First-principles data

Formula, Space group, Functional, Remark, Magnetic moment [μB/formula unit]
Li₃PSe₄ (lithium tetraselenophosphate), I4̄2m, HSEsol, -, 0.00
NiGe (nickel germanide), P6̄2m, DFT-r2SCAN, -, 0.00
BC, Fm3̄m, DFT-r2SCAN, -, 0.00
Pt₄Si, Pmma, DFT-r2SCAN, the magnetic order is undecided, 0.21
hexagonal epsilon-niobium nitride, -, DFT-r2SCAN, -, 0.00
CrNb2O7, Cm, DFT-r2SCAN, another spin order may be lower, 2.0
InSn₇, P4̄3m, DFT-r2SCAN, -, 0.00
Mn₂TiSe₄, Cm, DFT-r2SCAN, other calculations of this phase find no net moment, 10.00